Within r²SCAN+rVV10, triclinic C28H32O4S2 (P-1) is found to have a bulk modulus B0 of 12 GPa. the (1 0 3) orthorhombic ZrMoMn surface (Imma) was studied in r2SCAN meta-GGA, where its r²SCAN adsorption energy E_ads of molecularly adsorbed H2 equals -0.42 eV.